According to r²SCAN + SOC, hole carriers in Bi2Ba4O (space group P21/m, #11) (remark: The undoped crystal's own electrons and holes change the coefficient by 10 μV/K or more up to 10¹⁸ per cm³ at 600 K and up to 10¹⁹ at 900 K, and the second set's often at heavier doping and lower temperature too. Those values hang on the gap, and on giving electrons and holes the same relaxation time. r2SCAN usually makes a gap too narrow. HSE06 gives these bands a gap of 0.61 eV) has a (S²σ/τ)_max at room temperature of 4.1 ×10¹⁰ W/(m K² s), a (S²σ/τ)_max at T = 600 K of 9.3 ×10¹⁰ W/(m K² s) and a (S²σ/τ)_max at T = 900 K of 12 ×10¹⁰ W/(m K² s).